Calculated properties

Hf3Fe2IrSb3 (space group Imm2, orthorhombic) by PBE => formation energy per atom -0.5 eV atom⁻¹
ZnTe (space group R3m, rhombohedral) by LDA => formation energy per atom -0.4 eV atom⁻¹; vs lab value: ZnTe (F-43m): formation enthalpy = -117.57 kJ/mol, or -0.60927 eV/atom